Simulation summary

r²SCAN run on Cs4BaI5 [I4/m] finished: unit-cell volume = 1098 Å³, number of atoms in the cell = 20
GGA-PBE run on MgCu2-type YFe2 finished: unit-cell volume = 383.8 Å³, number of formula units Z = 8, volume per atom = 15.99 Å³